Computed values

Crystal  Symmetry  Method  abs. cross section per particle volume (small sphere in water, 400–700 nm) [μm²/μm³]  abs. cross section per particle volume (small sphere in water, 700–1350 nm) [μm²/μm³]
Hf5Zn4Al intermetallic  P4/mmm  DFT-r2SCAN  13  4.0
Zn8Al intermetallic  I4/mmm  DFT-r2SCAN  4.6  2.2